{"formula": "Co (0001)/molybdite-structured MoO3 (100)", "xc": "r²SCAN+rVV10", "spacing [Å]": 1.55}
{"formula": "EuSnTeO6", "sg": "P312, No. 149", "xc": "DFT (r2SCAN)", "computed band gap with spin-orbit coupling [eV]": 0.00}
{"formula": "Tl3Pm2TmSe6", "sg": "C2/m, No. 12", "xc": "r²SCAN+rVV10", "remark": "4f levels left out", "energy above hull [meV/atom]": 3, "density [g/cm³]": 7.33, "formation energy with spin-orbit coupling [eV/atom]": -1.557}
{"formula": "KTlAgF6", "sg": "C2", "xc": "DFT (r2SCAN)", "magnetic moment [μB/atom]": 0.11}
{"formula": "stannite Cu2ZnGeS4", "sg": "I-42m", "case": "Ge on Zn's site", "xc": "r²SCAN with HSE06 band edges", "remark": "further charges may be stable", "emission width at 300 K (electron capture at charge +1) [eV]": 0.30}
{"formula": "NdCuOSe", "sg": "P4/nmm, No. 129", "xc": "DFT (r2SCAN)", "mean Bader basin volume (Nd) [Å³]": 17.5, "mean Bader basin volume (Cu) [Å³]": 13.6, "mean Bader basin volume (O) [Å³]": 12.9, "mean Bader basin volume (Se) [Å³]": 26.2}
{"formula": "C20H18CdN8O10", "sg": "P-1, No. 2", "xc": "r²SCAN + SOC", "valence spin splitting [meV]": 0.00, "valence spin splitting coefficient α [eV Å]": 0.00, "conduction spin splitting [meV]": 0.00, "conduction spin splitting coefficient α [eV Å]": 0.00}
{"formula": "Ru2AlSn", "sg": "P4/mmm, No. 123", "xc": "DFT (r2SCAN)", "reflectance (450 nm) [%]": 44, "reflectance (550 nm) [%]": 42, "reflectance (633 nm) [%]": 38, "reflectance (650 nm) [%]": 37}
{"formula": "TaVMo2B4", "sg": "Amm2, No. 38", "xc": "DFT (r2SCAN)", "resistivity times mean free path along worst axis [×10⁻¹⁶ Ω m²]": 11.1}
{"formula": "BaCr2As2", "sg": "I4/mmm, No. 139", "xc": "DFT (r2SCAN)", "zero point swelling [% of volume]": 0.48, "volume at 300 K [Å³/atom]": 22.96, "density at 300 K [g/cm³]": 5.66, "static bulk modulus [GPa]": 54, "bulk modulus at 0 K [GPa]": 53, "bulk modulus at 300 K [GPa]": 51}
{"formula": "Zr2Co2Al", "sg": "Immm", "xc": "PBEsol+DMFT", "largest lasting moment of a d shell in the paramagnet [μB]": 0.120, "largest instantaneous moment of a d shell [μB]": 1.430, "mass enhancement of the quasiparticles": 1.152}
{"formula": "MoO3 (molybdenum trioxide)", "sg": "P63/m, No. 176", "case": "point defect C_O, 6h position, fractional coordinates 0.5, 0.42, 0.25", "xc": "r²SCAN with HSE06 band edges", "zero phonon line (hole capture at charge 0) [eV]": 3.04, "relaxation energy (hole capture at charge 0) [eV]": 1.09, "mean phonon energy (hole capture at charge 0) [meV]": 64, "classical barrier to nonradiative capture (hole capture at charge 0) [eV]": 0.86, "emission peak if radiative (hole capture at charge 0) [eV]": 1.94, "emission width at 300 K (hole capture at charge 0) [eV]": 0.68}